Simulation summary

ZrRu2Si (Fm-3m) was studied in vdW-DF-cx, where its cell volume per atom equals 14.6 Å^3/atom.